Ti2TaVN2 [P4mm], -1.5% biaxial strain in the (100) plane by PBEsol+DMFT -> γ 8.874 mJ/(mol K²)